Simulation summary

1. Sr2Ru2Ga3 in C2/m: r2SCAN (remark: metallic, and in good metals electrons carry most of the heat) B/G 2.15, longitudinal sound velocity vL 4.28 km/s, shear wave velocity 2.29 km/s, mean sound velocity vm 2.56 km/s, Debye temperature 274 K, theoretical minimum κL 0.64 W m⁻¹ K⁻¹